Calculated properties

InGa2Sb3 (space group I-4m2, No. 119)
functional: LDA
conventional cell volume (12 atoms): 356.8 Å³

ordered In0.75Al0.25N (space group Cm, No. 8)
functional: GFN1-xTB (tight binding)
unit cell volume: 257.3 Å³
number of atoms in the cell: 16

ordered Sn0.5Ge0.5As (space group I-42d, No. 122)
functional: r²SCAN
remark: doubtful: it relaxed to a cell whose proportions differ from the given one's by over 8%
volume of the conventional unit cell: 408.3 Å³
number of atoms in the cell: 16

KNaCdO2 (space group C2/c, No. 15)
functional: r²SCAN
volume of the conventional unit cell (Z = 4): 343.0 Å³